Simulation summary

According to r2SCAN + SOC, holes in ZnInAlTe3Se [P1] has a maximum S²σ/τ at 300 K for abs(S) ≥ 100 μV/K of 4.4 ×10¹⁰ W/(m K² s) and a maximum S²σ/τ at 600 K for abs(S) ≥ 100 μV/K of 32 ×10¹⁰ W/(m K² s).

At the r2SCAN with HSE06 band edges level, the Fe_{Sn} defect in MgSn₂O₅ [Cmcm] (remark: further charges may be stable) shows an unpaired-spin count for q = +1 of 3, an unpaired-spin count for q = 0 of 4 and an unpaired-spin count for q = -1 of 5.

At the HSE06 level, Li₃Al(BO₃)₂ [P-1] shows a calculated E_g^dir of 7.12 eV and a calculated band gap in the presence of spin-orbit coupling of 6.89 eV.

According to r2SCAN, Sc₂GeO₅ [P-1] has a shear modulus of elasticity of 70 GPa and a Young's modulus of 179 GPa.

At the r2SCAN level, ScCo₂Si₂ [I4/mmm] shows a reflectance dip wavelength of 500 nm and a reflectance at the dip minimum of 38 %.

According to PBEsol, Nb₂Ta₃V [R-3m] has a bulk modulus of 195 GPa.

At the PBEsol level, NaCsSeO4 [I-4] shows a wavenumber of the lowest-lying optical phonon at the Brillouin zone centre (negative if imaginary) of -25.93 1/cm, a relative permittivity ε_r (electronic contribution, averaged over directions) of 2.170, a n_∞ (orientational average) of 1.473 and a double refraction (n_e − n_o) of -0.007.

According to r2SCAN, TiSiC₂ [P3m1] (-2% uniaxial deformation along [0001]) has a cell volume per atom of 11.6 Å3/atom.

According to r2SCAN+U shifted to the HSE06 gap, MnAlO3 [P-1] has a refractive index at 589 nm in a direction 60° from the b axis of 1.87, a refractive index at 589 nm in a direction 36° from the b axis of 2.17 and a real part of the refractive index at 589 nm with the electric field 48° off the a axis of 2.21.

At the r2SCAN level, HfCu₄Al₈ [I4/mmm] shows an elastic tensor component C11 of 210 GPa, an elastic tensor component C12 of 94.1 GPa, an elastic tensor component C13 of 73.5 GPa, an elastic tensor component C33 of 232 GPa, an elastic tensor component C44 of 59.3 GPa and an elastic tensor component C66 of 88.0 GPa.

At the HSE06 + SOC level, ordered BeSiAs₀.₅P₁.₅ [C2] shows a Seebeck coefficient at zero doping and 900 K with 1/τ(E) ∝ DOS(E) of -528 μV K⁻¹.

At the r2SCAN+rVV10 level, a-Ta₀.₅Ti₀.₃₂Bi₀.₁₈O₂.₁₆ (remark: a learned potential made the glass) shows a mean Born effective charge of bismuth of 4.56 e, a mean Born effective charge of oxygen of -2.63 e, a mean Born effective charge of tantalum of 6.38 e and a mean Born effective charge of titanium of 5.06 e.